## Cr4 Mo1 W3 [#123]
r2SCAN meta-GGA results
remark: metallic, and in good metals electrons carry most of the heat
B/G: 2.02
speed of sound (longitudinal): 5.95 km/s
sound velocity v_T (shear mode): 3.25 km/s
Debye-averaged speed of sound: 3.63 km/s
T_Debye: 452 K
κ_L,min: 1.2 W/m·K

## Pt4 Sr3 Zn4 [#71]
r2SCAN meta-GGA results
remark: metallic, and in good metals electrons carry most of the heat
B/G: 3.06
speed of sound (longitudinal): 3.53 km/s
sound velocity v_T (shear mode): 1.69 km/s
Debye-averaged speed of sound: 1.90 km/s
T_Debye: 202 K
κ_L,min: 0.49 W/m·K

## In3 Mg2 S8 Ti1 [#166]
r2SCAN meta-GGA results
B/G: 2.78
speed of sound (longitudinal): 5.41 km/s
sound velocity v_T (shear mode): 2.67 km/s
Debye-averaged speed of sound: 3.00 km/s
T_Debye: 319 K
κ_L,min: 0.76 W/m·K

## Au1 Sc1 Se3 Sr1 [#11]
r2SCAN meta-GGA results
B/G: 2.60
speed of sound (longitudinal): 3.50 km/s
sound velocity v_T (shear mode): 1.77 km/s
Debye-averaged speed of sound: 1.98 km/s
T_Debye: 204 K
κ_L,min: 0.47 W/m·K

## FePd2F8 [C2/m]
r2SCAN+U results
remark: metallic, and in good metals electrons carry most of the heat
B/G: 2.37
speed of sound (longitudinal): 4.11 km/s
sound velocity v_T (shear mode): 2.14 km/s
Debye-averaged speed of sound: 2.39 km/s
T_Debye: 304 K
κ_L,min: 0.85 W/m·K

## kanonaite (MnAlSiO5)
r2SCAN+U results
B/G: 1.80
speed of sound (longitudinal): 8.29 km/s
sound velocity v_T (shear mode): 4.69 km/s
Debye-averaged speed of sound: 5.21 km/s
T_Debye: 687 K
κ_L,min: 1.9 W/m·K

## C1 S2 Sc3 [#71]
r2SCAN meta-GGA results
remark: metallic, and in good metals electrons carry most of the heat
B/G: 1.35
speed of sound (longitudinal): 8.04 km/s
sound velocity v_T (shear mode): 4.91 km/s
Debye-averaged speed of sound: 5.42 km/s
T_Debye: 639 K
κ_L,min: 1.6 W/m·K

## Al11 Mn4 [#2]
r2SCAN meta-GGA results
remark: metallic, and in good metals electrons carry most of the heat
B/G: 1.17
speed of sound (longitudinal): 7.01 km/s
sound velocity v_T (shear mode): 4.43 km/s
Debye-averaged speed of sound: 4.87 km/s
T_Debye: 599 K
κ_L,min: 1.5 W/m·K

## Ga1 Si1 Ta4 [#124]
r2SCAN meta-GGA results
remark: metallic, and in good metals electrons carry most of the heat
B/G: 1.67
speed of sound (longitudinal): 5.26 km/s
sound velocity v_T (shear mode): 3.03 km/s
Debye-averaged speed of sound: 3.37 km/s
T_Debye: 395 K
κ_L,min: 0.98 W/m·K

## Gd2GeI2 [P-3m1]
r2SCAN+rVV10 results
B/G: 1.75
speed of sound (longitudinal): 2.74 km/s
sound velocity v_T (shear mode): 1.56 km/s
Debye-averaged speed of sound: 1.73 km/s
T_Debye: 160 K
κ_L,min: 0.31 W/m·K

## Mn1 S1 Te1 [#216]
r2SCAN meta-GGA results
B/G: 1.96
speed of sound (longitudinal): 3.40 km/s
sound velocity v_T (shear mode): 1.88 km/s
Debye-averaged speed of sound: 2.09 km/s
T_Debye: 218 K
κ_L,min: 0.49 W/m·K

## Nb3 S8 W1 [#160]
r2SCAN+rVV10 results
remark: metallic, and in good metals electrons carry most of the heat
B/G: 1.71
speed of sound (longitudinal): 4.35 km/s
sound velocity v_T (shear mode): 2.49 km/s
Debye-averaged speed of sound: 2.77 km/s
T_Debye: 308 K
κ_L,min: 0.72 W/m·K

## fcc La [Fm-3m]
r2SCAN meta-GGA results
remark: metallic, and in good metals electrons carry most of the heat
B/G: 2.11
speed of sound (longitudinal): 2.44 km/s
sound velocity v_T (shear mode): 1.32 km/s
Debye-averaged speed of sound: 1.47 km/s
T_Debye: 131 K
κ_L,min: 0.25 W/m·K
measured: Debye temperature 139 K (β, A1); La (α, P63/mmc): longitudinal speed of sound 2770 m/s, or 2.77 km/s, transverse speed of sound 1540 m/s

## double perovskite Ca2NiWO6
r2SCAN+U results
B/G: 2.02
speed of sound (longitudinal): 6.63 km/s
sound velocity v_T (shear mode): 3.62 km/s
Debye-averaged speed of sound: 4.03 km/s
T_Debye: 532 K
κ_L,min: 1.5 W/m·K

## Ca2MgRh4Ga3 [P-4m2]
r2SCAN meta-GGA results
remark: metallic, and in good metals electrons carry most of the heat
B/G: 3.36
speed of sound (longitudinal): 4.72 km/s
sound velocity v_T (shear mode): 2.18 km/s
Debye-averaged speed of sound: 2.45 km/s
T_Debye: 277 K
κ_L,min: 0.73 W/m·K

## Sr5Ti4MoO15 [Cmmm]
r2SCAN+U results
remark: metallic, and in good metals electrons carry most of the heat
B/G: 1.63
speed of sound (longitudinal): 7.97 km/s
sound velocity v_T (shear mode): 4.63 km/s
Debye-averaged speed of sound: 5.13 km/s
T_Debye: 665 K
κ_L,min: 1.8 W/m·K